TiAl(101)/CaTiO₃(001) interface by r2SCAN+rVV10 (remark: this method failed a lab check: a work of adhesion's change between two substrates) → work of separation 1.91 J/m², work of adhesion (at most twice the metal's surface energy) 1.91 J/m², contact angle 94 degrees
cubic GeTe(100)/cubic CaS(100) by r2SCAN+rVV10 → work of separation 0.662 J/m², shortest distance across 2.96 Å, interface dipole 1.06 eV
P-3m1 MgO2H2(0001) on P-3m1 TiS2(0001) by r2SCAN+rVV10 → work of separation 0.31 J/m², shortest distance across 2.34 Å, interface dipole -1.68 eV
tetragonal TeO₂(100)/cubic NaCl(100) by r2SCAN+rVV10 → work of separation 0.244 J/m², shortest distance across 2.36 Å, interface dipole -0.552 eV
orthorhombic TiGe₂(111)/hexagonal ZnS(101̄0) [4H polytype] by r2SCAN+rVV10 (remark: this method failed a lab check: work of separation) → work of separation 0.66 J/m²
tetragonal MgF₂(110)/tetragonal LaCuOS(001) by r2SCAN+rVV10 → work of separation 0.492 J/m², shortest distance across 2.02 Å, interface dipole 0.355 eV
fcc Pt(111)/tetragonal TiSb₂(112) by r2SCAN+rVV10 → work of separation 3.14 J/m², shortest distance across 2.61 Å, contact potential 1.35 eV
orthorhombic PdSe₂(001)/cubic Ag₃PO₄(100) by r2SCAN+rVV10 → work of separation 0.70 J/m², shortest distance across 2.63 Å, interface dipole -0.66 eV
trigonal Cs₂PtC₂(101̄0)/cubic Ge(110) by r2SCAN+rVV10 → work of separation 0.383 J/m², shortest distance across 3.64 Å, interface dipole -2.74 eV
bcc Cs(100)/bcc Li(100) by r2SCAN+rVV10 → work of separation 0.306 J/m², shortest distance across 3.58 Å, contact potential -1.00 eV
cubic CeO₂(110)/monoclinic Cu₂SnS₃(010) by r2SCAN+rVV10 → work of separation 1.46 J/m², shortest distance across 1.96 Å, interface dipole -1.74 eV
Zr(0001)/Mo₂C(111) interface by r2SCAN+rVV10 (remark: this method failed its lab check) → work of separation 4.41 J/m², work of adhesion (at most twice the metal's surface energy) 3.90 J/m², contact angle 0 degrees